Calculated properties

Q: What does r2SCAN+U give for K17Fe5O16 (Cm, monoclinic)?
A: The hole effective mass mh* at 13° from the (100) normal is 14 m₀ and the hole band mass in a direction inclined at 13° to [001] is 16 m₀.

Task: estimate the r²SCAN result for NaTlBe2F6 (C2/c, monoclinic).
Answer: hole band mass in a direction inclined at 8° to [001] 2.0 m₀, hole effective mass mh* at 8° from the (100) normal 9.5 m₀ and hole effective mass along [010] 28 m₀

Q: What does r2SCAN+rVV10 give for C3H6N8O3 (P21/c)?
A: The hole effective mass mh* at 2° from the (100) normal is 4.1 m₀, the hole band mass in a direction inclined at 2° to [001] is 8.8 m₀ and the hole effective mass along [010] is 18 m₀.

Q: What does r2SCAN+rVV10 give for InRhBr6 (C2, monoclinic)?
A: The hole effective mass mh* at 18° from the (100) normal is 1.2 m₀, the hole band mass in a direction inclined at 18° to [001] is 2.0 m₀ and the hole effective mass along [010] is 16 m₀.

Q: What does r2SCAN+rVV10 give for Fr3PtH5 (P4/mbm, tetragonal)?
A: The valence-band hole effective mass within the ab plane is 0.59 m₀ and the c-axis hole mass mh,c is 0.66 m₀.

Q: What does r²SCAN give for AcSnSbO6 (P-31c, trigonal)?
A: The valence-band hole effective mass within the ab plane is 3.0 m₀ and the c-axis hole mass mh,c is 3.1 m₀.

Q: What does r2SCAN+rVV10 give for C15H16Cl4S2Sn (C2/c)?
A: The hole mass along an axis tilted 6° from [101] is 0.55 m₀, the hole effective mass along [010] is 3.8 m₀ and the hole effective mass mh* at 28° from [100] is 11 m₀.

Q: What does r2SCAN+rVV10 give for Cs3Pr2SmSe6 (C2/m, monoclinic)?
A: The hole effective mass along [010] is 0.60 m₀, the effective hole mass parallel to a is 0.60 m₀ and the effective hole mass along the ab-plane normal is 3.5 m₀.

Q: What does r²SCAN give for Na2AgInF6 (R3, rhombohedral)?
A: The valence-band hole effective mass within the ab plane is 38 m₀ and the c-axis hole mass mh,c is 10 m₀.

Task: estimate the r²SCAN result for RbH3Te (Pnnm, orthorhombic).
Answer: effective hole mass parallel to a 0.59 m₀, c-axis hole mass mh,c 1.5 m₀ and hole effective mass along [010] 5.0 m₀

Task: estimate the r²SCAN result for CaGaIO6 (P-31c, trigonal).
Answer: valence-band hole effective mass within the ab plane 10 m₀ and c-axis hole mass mh,c 4.8 m₀

Q: What does r2SCAN+rVV10 give for PN4H8Cl (Pbcn, orthorhombic)?
A: The hole effective mass along [010] is 5.4 m₀, the c-axis hole mass mh,c is 6.2 m₀ and the effective hole mass parallel to a is 15 m₀.

Task: estimate the r2SCAN+rVV10 result for K5PdO2I (P4/mmm, tetragonal).
Answer: valence-band hole effective mass within the ab plane 19 m₀ and c-axis hole mass mh,c 4.9 m₀

Q: What does r2SCAN+rVV10 give for Zn2AsI (I-42d, tetragonal)?
A: The valence-band hole effective mass within the ab plane is 0.52 m₀ and the c-axis hole mass mh,c is 0.78 m₀.

Q: What does r²SCAN give for Rb2Na2BaF7 (C2/m)?
A: The hole effective mass along [010] is 4.8 m₀ and the c-axis hole mass mh,c is 5.5 m₀.

Q: What does r2SCAN+rVV10 give for Cd2SiTe4 (I-42m, tetragonal)?
A: The valence-band hole effective mass within the ab plane is 0.91 m₀ and the c-axis hole mass mh,c is 0.50 m₀.

Q: What does r2SCAN+U give for Li2MnV(P2O7)2 (P1, triclinic)?
A: The hole effective mass mh* at 16° from [100] is 4.6 m₀ and the hole mass along an axis tilted 12° from [1−11] is 13 m₀.

Q: What does r2SCAN+rVV10 give for Cs2TlInI4 (P2/m, monoclinic)?
A: The hole effective mass mh* at 5° from [100] is 1.9 m₀, the hole effective mass along [010] is 2.4 m₀ and the effective hole mass along a direction tilted 5° from the normal to the a–b plane is 3.8 m₀.

Q: What does r2SCAN+rVV10 give for scandium bromide (R-3, rhombohedral)?
A: The valence-band hole effective mass within the ab plane is 3.7 m₀ and the c-axis hole mass mh,c is 0.67 m₀.

Task: estimate the r2SCAN+U result for CaMnO2 (P4/mmm, tetragonal).
Answer: valence-band hole effective mass within the ab plane 3.0 m₀ and c-axis hole mass mh,c 4.0 m₀

Task: estimate the r2SCAN+U result for Cs2RbCrO4 (C2, monoclinic).
Answer: effective hole mass along a direction tilted 11° from the normal to the a–b plane 5.2 m₀, hole effective mass along [010] 10 m₀ and hole effective mass mh* at 11° from [100] 12 m₀

Task: estimate the r²SCAN result for Rb6Te2O9 (C2/c).
Answer: effective hole mass along a direction tilted 12° from the normal to the a–b plane 14 m₀ and hole effective mass along [010] 39 m₀

Q: What does r2SCAN+rVV10 give for CsPaSb2 (R-3m)?
A: The valence-band hole effective mass within the ab plane is 1.1 m₀ and the c-axis hole mass mh,c is 2.8 m₀.

Q: What does r²SCAN give for CaTi2SnO6 (Amm2, orthorhombic)?
A: The c-axis hole mass mh,c is 0.57 m₀, the hole effective mass along [010] is 2.9 m₀ and the effective hole mass parallel to a is 3.4 m₀.

Task: estimate the r2SCAN+U result for Ag5Co2F12 (C2/m, monoclinic).
Answer: hole effective mass along [010] 1.6 m₀ and effective hole mass along a direction tilted 23° from the normal to the a–b plane 36 m₀

Task: estimate the r2SCAN+U result for Co2(PO4)Cl (C2/c, monoclinic).
Answer: hole effective mass mh* at 7° from [100] 3.9 m₀, hole effective mass along [010] 4.9 m₀ and effective hole mass along a direction tilted 7° from the normal to the a–b plane 10 m₀

Task: estimate the r²SCAN result for Na3TcN3 (P21/c, monoclinic).
Answer: effective mass of holes normal to the (100) plane 2.8 m₀, c-axis hole mass mh,c 4.2 m₀ and hole effective mass along [010] 12 m₀

Q: What does r2SCAN+rVV10 give for C10H7N3O (P-1, triclinic)?
A: The hole mass along an axis tilted 8° from [01−1] is 3.5 m₀, the hole mass along an axis tilted 19° from [1−10] is 4.3 m₀ and the hole mass along an axis tilted 10° from [110] is 20 m₀.

Q: What does r2SCAN+rVV10 give for Fr4KP4 (Cm, monoclinic)?
A: The c-axis hole mass mh,c is 0.66 m₀, the hole effective mass along [010] is 2.9 m₀ and the effective mass of holes normal to the (100) plane is 32 m₀.

Q: What does r2SCAN+U give for Rb3WF6 (P4/mnc, tetragonal)?
A: The valence-band hole effective mass within the ab plane is 24 m₀.

Task: estimate the r2SCAN+rVV10 result for selenium disulfide (P1, triclinic).
Answer: hole band mass in a direction inclined at 13° to [001] 0.94 m₀, hole effective mass mh* at 14° from the (100) normal 1.6 m₀ and effective hole mass at 20 degrees from the direction perpendicular to the a–c plane 4.9 m₀

Q: What does r2SCAN+rVV10 give for Ba2MnGaS5 (Cmc21, orthorhombic)?
A: The effective hole mass parallel to a is 0.70 m₀ and the c-axis hole mass mh,c is 24 m₀.